First-principles data

With r2SCAN+U, we obtain for spinel ZFO a unit cell volume of 603.1 Å³ and a number of atoms in the cell of 56. Calculations on LuFCl2 (C2/c) with PET-OMat-S (machine-learned potential) yield a unit cell volume of 315.1 Å³ and a number of formula units Z of 4.